Computed values

Compound, Symmetry, Case, Theory, Remark, Result
AgF2, Cmce, -, optB88-vdW, "doubtful: a missing or small moment may come from starting with too little spin, or none", average DOS within approximately ±0.2 eV of the Fermi level 0.695 states/eV per atom
tetragonal intermetallic Pd2CuIn, P4/mmm, "(110) plane strained biaxially by +2%, remaining dimensions unchanged", r²SCAN+SOC, -, average DOS within approximately ±0.2 eV of the Fermi level 0.220 states/eV per atom
orthorhombic Zr2VAlN2 (zirconium vanadium aluminum nitride), Imm2, -, PBEsol, "doubtful: the average over energy may be far from the value at the Fermi level itself, and can even change the other way", average DOS within approximately ±0.2 eV of the Fermi level 0.643 states/eV per atom
trigonal intermetallic Pt2AgCuAl6, P3m1, -, LDA, -, average DOS within approximately ±0.2 eV of the Fermi level 0.212 states/eV per atom
orthorhombic intermetallic Ag7In, Fmmm, at the lattice parameters of Ag7Al, r2SCAN, -, average DOS within approximately ±0.2 eV of the Fermi level 0.264 states/eV per atom
TaNi, P4/nmm, -, LDA, -, average DOS within approximately ±0.2 eV of the Fermi level 0.567 states/eV per atom; Fermi velocity averaged over the Fermi surface 4.388 10⁵ m/s
tetragonal Ti2VSi2 (titanium vanadium silicide), P4/mbm, -, LDA, -, average DOS within approximately ±0.2 eV of the Fermi level 0.564 states/eV per atom
hexagonal intermetallic ScPd2Al3, P6/mmm, -, HSE03, -, average DOS within approximately ±0.2 eV of the Fermi level 0.393 states/eV per atom
MnIr4, I4/m, "(110) surface, 12.7 Å film", r2SCAN, not the ground state, average DOS within approximately ±0.2 eV of the Fermi level 0.841 states/eV per atom; spin polarization ratio near the Fermi energy 6.06 %; largest local spin magnetic moment μ_spin 3.708 μ_B
RhNiAgRu3, Amm2, -, r2SCAN, -, average DOS within approximately ±0.2 eV of the Fermi level 1.459 states/eV per atom
monoclinic intermetallic AgCu2Sn5, Cm, -, SOGGA, -, average DOS within approximately ±0.2 eV of the Fermi level 0.403 states/eV per atom
Au2Cu, I4/mmm, -, r2SCAN, -, average DOS within approximately ±0.2 eV of the Fermi level 0.285 states/eV per atom; Fermi velocity averaged over the Fermi surface 11.05 10⁵ m/s; direction-averaged Drude plasma frequency 8.716 eV; ab-plane unscreened plasma frequency 8.860 eV; intraband plasma frequency ωp (E ∥ c) 8.420 eV; direction-averaged ρλ 8.309 10⁻¹⁶ Ω m²
hexagonal CaRh3InGe (calcium rhodium indium germanide), P-6m2, -, HISS+SOC, -, average DOS within approximately ±0.2 eV of the Fermi level 0.412 states/eV per atom
Heusler MnPd2Sn, -, -, PBEsol, -, average DOS within approximately ±0.2 eV of the Fermi level 0.468 states/eV per atom; Fermi velocity averaged over the Fermi surface 6.365 10⁵ m/s; spin polarization ratio near the Fermi energy -19.69 %; Hill shear modulus 30.00 GPa; Young's modulus (Voigt–Reuss–Hill average) 84.48 GPa; elastic stiffness coefficient c11 160.6 GPa
tetragonal intermetallic RuRh2Pt, I-4m2, uniaxial [001] strain of +1%, mBEEF, -, average DOS within approximately ±0.2 eV of the Fermi level 1.103 states/eV per atom; Fermi velocity averaged over the Fermi surface 4.727 10⁵ m/s; E_strain 1.223 meV atom⁻¹; applied uniaxial stress (σ > 0 for tension) 3.462 GPa
cubic intermetallic CrAu3, Pm-3m, under biaxial strain of +1% in the (001) plane, LDA, -, average DOS within approximately ±0.2 eV of the Fermi level 0.518 states/eV per atom; Fermi velocity averaged over the Fermi surface 4.547 10⁵ m/s; spin polarization ratio near the Fermi energy 3.81 %; largest local spin magnetic moment μ_spin 3.737 μ_B; M_orb for the most magnetic atomic species -0.019 μ_B; E_strain 1.024 meV atom⁻¹
orthorhombic intermetallic HfTiNi6, Cmmm, -, r2SCAN, -, average DOS within approximately ±0.2 eV of the Fermi level 0.706 states/eV per atom
tetragonal MgSrZnN2 (magnesium strontium zinc nitride), I4mm, -, LDA, -, average DOS within approximately ±0.2 eV of the Fermi level 0.042 states/eV per atom
Y2Fe4Si3Ge, Amm2, -2.4% biaxial strain in the (001) plane, SCAN, -, average DOS within approximately ±0.2 eV of the Fermi level 0.969 states/eV per atom
SrLaIr2P2, P-3m1, -, WC, -, average DOS within approximately ±0.2 eV of the Fermi level 0.792 states/eV per atom
tetragonal intermetallic NbCdGa2, P4/mmm, at the lattice parameters of HfCdGa2, PBEsol, -, average DOS within approximately ±0.2 eV of the Fermi level 0.678 states/eV per atom; Fermi velocity averaged over the Fermi surface 4.185 10⁵ m/s
monoclinic ZrHf3Si3Ge, Pm, at the lattice parameters of ZrTi3Si3Ge, HSEsol, -, average DOS within approximately ±0.2 eV of the Fermi level 0.186 states/eV per atom
monoclinic SrCa3Ge4 (strontium calcium germanide), Cm, uniaxial [100] strain of +2%, HSE12s, -, average DOS within approximately ±0.2 eV of the Fermi level 0.322 states/eV per atom; E_strain 2.325 meV atom⁻¹; applied uniaxial stress (σ > 0 for tension) 1.505 GPa
tetragonal Gd4BiSbC4, P4/mmm, -, PBEsol, -, average DOS within approximately ±0.2 eV of the Fermi level 0.365 states/eV per atom; spin polarization ratio near the Fermi energy -5.81 %; largest local spin magnetic moment μ_spin 6.831 μ_B
h-TiAl2, -, external pressure of 3 GPa, r2SCAN, -, average DOS within approximately ±0.2 eV of the Fermi level 0.395 states/eV per atom
rhombohedral Pd2Sn4Sb (palladium tin antimonide), R-3m, "(0001) surface, t_film = 9.5 Å", r²SCAN+SOC, -, average DOS within approximately ±0.2 eV of the Fermi level 0.469 states/eV per atom
cubic intermetallic VW3, Fm-3m, "(110) surface, t_film = 8.8 Å", r2SCAN, doubtful, average DOS within approximately ±0.2 eV of the Fermi level 0.650 states/eV per atom
rhombohedral Si2GeSn, R3m, -, WC, -, average DOS within approximately ±0.2 eV of the Fermi level 0.083 states/eV per atom
trigonal MgY2S3 (magnesium yttrium sulfide), P-3m1, -, PBEsol+SOC, -, average DOS within approximately ±0.2 eV of the Fermi level 0.272 states/eV per atom
rhombohedral arsenic, -, uniaxial [11-20] strain of +3%, rVV10, -, average DOS within approximately ±0.2 eV of the Fermi level 0.108 states/eV per atom; E_strain 4.779 meV atom⁻¹; applied uniaxial stress (σ > 0 for tension) 2.259 GPa
tetragonal YCu5Te (yttrium copper telluride), P4/mmm, at the lattice parameters of YPd5Te, WC, -, average DOS within approximately ±0.2 eV of the Fermi level 0.428 states/eV per atom
tetragonal HfGaSe (hafnium gallium selenide), P4/nmm, -, r2SCAN, -, average DOS within approximately ±0.2 eV of the Fermi level 0.413 states/eV per atom; direction-averaged Drude plasma frequency 4.792 eV; ab-plane unscreened plasma frequency 5.794 eV; intraband plasma frequency ωp (E ∥ c) 1.318 eV; direction-averaged ρλ 16.22 10⁻¹⁶ Ω m²; (ρλ)_ab 11.51 10⁻¹⁶ Ω m²